Calculations on intermetallic La2Pd5Sn2 (P4/mmm) with r2SCAN meta-GGA yield an avg. Bader vol. (La) of 21.5 Å^3, an avg. Bader vol. (Pd) of 20.7 Å^3 and an avg. Bader vol. (Sn) of 22.4 Å^3.
With r2SCAN + spin-orbit coupling, we obtain for hole-type charge carriers in δ′-niobium mononitride (P63/mmc) (remark: The undoped crystal's own electrons and holes change the coefficient by 10 μV/K or more up to 10²¹ per cm³ at 300 K, up to 10²¹ at 600 K and up to 10²¹ at 900 K, and the second set's often at heavier doping and lower temperature too. Those values hang on the overlap, and on giving electrons and holes the same relaxation time. r2SCAN can close a real gap. HSE06 gives these bands no gap) a maximum power factor per unit relaxation time (PF/τ) at 300 K of 0.98 ×10¹⁰ W/(m K² s), a maximum power factor per unit relaxation time (PF/τ) at 600 K of 3.9 ×10¹⁰ W/(m K² s) and a maximum power factor per unit relaxation time (PF/τ) at 900 K of 8.1 ×10¹⁰ W/(m K² s).
With r2SCAN+rVV10, we obtain for ScAg3GaBi3 (P4/nmm) a net magnetization of 0.0 μ_B/atom.
Calculations on cadmium bromide (CdBr3) (C2) with GGA-PBEsol yield an a-axis length of 12.14 Å, a lattice constant b of 6.286 Å, a density ρ of 4.094 g/cm³, a mean nearest-neighbour distance of 2.578 Å and a lattice angle β of the conventional cell of 123.3 °.
Calculations on SrY3Ru (P63/mmc) with r2SCAN meta-GGA yield an ωp of 1.73 eV, a root-mean-square Fermi velocity of 2.48 ×10⁵ m/s, an electrical resistivity times electron MFP of 44.8 ×10⁻¹⁶ Ω m², a lowest Drude plasma frequency of 1.52 eV, a highest plasma frequency ωp in any direction of 2.08 eV and a best-axis ρλ of 34.1 ×10⁻¹⁶ Ω m².
With r2SCAN meta-GGA, we obtain for Pd7SnSb2As2 (I4/mmm) a Pd 4d contribution to N(EF) in states per eV per Pd atom of 0.17, a Sn 5s contribution to N(EF) in states per eV per Sn atom of 0.046, a Sn 5p contribution to N(EF) in states per eV per Sn atom of 0.24, a Sb 5s contribution to N(EF) in states per eV per Sb atom of 0.059, a Sb 5p contribution to N(EF) in states per eV per Sb atom of 0.46 and an As 4s contribution to N(EF) in states per eV per As atom of 0.016.
Calculations on Nb14C6NTe7Se7 (P3) with r2SCAN+rVV10 yield an interlayer sliding barrier of 3.55 meV/Å^2 and an interlayer sliding barrier (at the harder gap if there are two) of 3.55 meV/Å^2.
Calculations on intermetallic Sc5Cu4Al (P4/mmm) with DFT-LDA yield a DOS near EF (about ±0.2 eV) of 0.743 states/eV per atom.
With r2SCAN+rVV10, we obtain for C10H12Cl2N2Si (C2/c) a C11 of 24.5 GPa, a C12 of 14.9 GPa, a C13 of 9.1 GPa, a C22 of 18.3 GPa, a C23 of 11.4 GPa and a C33 of 16.0 GPa.
With r2SCAN meta-GGA, we obtain for KSc2Ti2B6O2 (P-3m1) a density ρ of 3.96 g/cm³, a signed distance to the hull of all other phases (positive above) of 98 meV atom⁻¹, an E_coh per atom of 6.26 eV/atom and a DOS(EF) of 0.30 per eV per atom.
With r2SCAN meta-GGA, we obtain for intermetallic Ta2Pd9Ag (P4/mmm) a shortest Ta–Pd bond length of 2.65 Å, a minimum Pd–Pd interatomic distance of 2.74 Å and a shortest Pd–Ag bond length of 2.79 Å.
With r2SCAN meta-GGA, we obtain for In4As3Te (I-42m) a density ρ of 5.34 g/cm³, a signed distance to the hull of all other phases (positive above) of 104 meV atom⁻¹ and a DOS(EF) of 0.29 per eV per atom.
Calculations on gallium bismuth antimonide (Ga2BiSb) (I-42d) with r2SCAN+rVV10 yield a CIE L* of 70, a CIE a* of 5, a b* value of 1 and a CIELAB chroma C* of 5.
Calculations on P on N's site in MgCN2 (P63/mmc) (in the growth that favours it most) with r2SCAN with HSE06 band edges (remark: further charges may be stable) yield an energy of formation for net charge +1 with the electron chemical potential at the VBM of 3.26 eV and an energy of formation for net charge 0 with the electron chemical potential at the VBM of 4.37 eV.
Calculations on substitutional vanadium on the Zn site in calcium copper zinc arsenide (Ca3Cu2Zn2As4) (P-3m1) (in the growth that favours it most) with r2SCAN with HSE06 band edges yield an energy of formation for net charge +1 with the electron chemical potential at the VBM of 0.81 eV, an energy of formation for net charge 0 with the electron chemical potential at the VBM of 0.61 eV, an energy of formation for net charge -1 with the electron chemical potential at the VBM of 1.08 eV and an energy of formation for net charge -2 with the electron chemical potential at the VBM of 1.88 eV.
Calculations on NiTeF2 (R-3m) with r2SCAN+U+rVV10 (remark: has imaginary modes) yield a phonon ω_min (imaginary modes negative) of -72 cm-1.
Calculations on niobium chromium silicide (NbCrSi) (P-62m) with PBEsol+DMFT at 600 K with a fixed double counting, paramagnetic yield a paramagnetic DMFT band gap of 0.0 eV, a DMFT mass enhancement of 2.10, a linear specific-heat coefficient γ (DMFT, per f.u.) of 15.3 mJ/(mol K²), a largest single-axis instantaneous local moment from dynamical mean-field theory of 2.33 Bohr magnetons and a largest screened local moment along one axis from paramagnetic DMFT of 1.10 Bohr magnetons.
With r2SCAN meta-GGA, we obtain for intermetallic CaLa8Ru4 (C2/m) an ωp of 1.73 eV, a root-mean-square Fermi velocity of 2.21 ×10⁵ m/s, an electrical resistivity times electron MFP of 38.9 ×10⁻¹⁶ Ω m², a lowest Drude plasma frequency of 1.48 eV, a highest plasma frequency ωp in any direction of 1.89 eV and a best-axis ρλ of 33.3 ×10⁻¹⁶ Ω m².
Calculations on hafnium tungsten boride (Hf2WB6) (P6/mmm) with r2SCAN meta-GGA yield a small-sphere absorption in water over the 400–700 nm range of 20 μm²/μm³ and a small-sphere absorption in water over the 700–1350 nm range of 4.6 μm²/μm³.
Calculations on cesium sodium titanium chloride (Cs2NaTiCl6) (Fm-3m) with DFT-LDA yield an electron spin polarization in an energy window around EF of 100 % and a maximum spin magnetic moment on a single atom of 1.045 Bohr magnetons.
Calculations on Sm2PdAs2 (P63/mmc) with r2SCAN meta-GGA yield a r2SCAN plasma frequency of 1.92 eV, a r2SCAN square-wire resistivity ρ (w = 8 nm, T = 300 K) of 141.7 uOhm cm, a Ziman resistivity ρe-ph at T = 77 K of 25.46 uOhm cm, a Drude relaxation time at 300 K (r2SCAN) of 11.3 fs, a r2SCAN relative temperature coefficient of the electron-phonon resistivity, d(ln ρ)/dT, at 300 K of 0.344 % per K and a resistivity anisotropy ρ_max/ρ_min (r2SCAN) of 4.03.
With SevenNet-l3i5 (machine-learned potential), we obtain for lanthanum palladium gold oxide (La2PdAuO6) (R-3) a wavenumber of the lowest-lying optical phonon at the Brillouin zone centre (negative if imaginary) of 95.02 cm-1.
With HSE06 hybrid DFT, we obtain for pyrochlore La2Ti2O7 (Fd-3m) a theoretical smallest direct gap of 4.43 eV. Measurements on La2Ti2O7 (monoclinic perovskite, P21) find a band gap of 3.8 eV.
Calculations on a film of V3Si (100) (Pm-3n) on Ba5Sb4 (001) (Cmce), coincidence cell 2 with r2SCAN+rVV10 (remark: this method failed a lab check: work of separation) yield a work of separation of 1.41 J m-2.
With r2SCAN+rVV10, we obtain for CeAgCl6 (C2/m) an electron effective mass m* of 5.90 m0.
Calculations on NbRuIr2 (P4/mmm) with vdW-DF3-opt2 yield a DOS near EF (about ±0.2 eV) of 0.681 states/eV per atom and a mean Fermi speed of 5.249 10⁵ m/s.
With r2SCAN meta-GGA, we obtain for NbVNi (Amm2) a reflectance (λ = 450 nm) of 61 %, a reflectance (λ = 550 nm) of 60 %, a reflectance (λ = 633 nm) of 62 % and a reflectance (λ = 650 nm) of 62 %.
With r2SCAN+rVV10, we obtain for a film of CaAg (001) (Cmcm) on Bi2SiO5 (100) (Cmc21) (remark: this method failed a lab check: work of separation) a work of separation of 2.23 J m-2.
Calculations on thorium oxytelluride (ThOTe) (P4/nmm) with r2SCAN meta-GGA yield a modulus of rigidity of 29.0 GPa, a modulus of elasticity in tension of 68.2 GPa, a Poisson's ratio of 0.18, a density ρ of 8.52 g/cm³, a bulk modulus −V(∂P/∂V) of 16.2 GPa and a Ranganathan–Ostoja-Starzewski anisotropy index of 7.1. When it is measured, the density is 9.72 g/cm³ (PbFCl type, X-ray density, X-ray diffraction).
With GGA-PBEsol, we obtain for the (0 0 1) face of intermetallic NbRu6Al5 (Immm) (19.1 Å film) a vacuum work function of 4.8 eV.
With r2SCAN+rVV10, we obtain for V2CTe2 (R-3m) a reflection dip wavelength λ_dip of 530 nm and a dip reflectivity R_dip of 37 %.
Calculations on Cd2HgZn2Se5 (R3m) (on the lattice of Mg2HgZn2Se5) with HSE06 hybrid DFT yield a theoretical band-gap energy of 1.2 eV.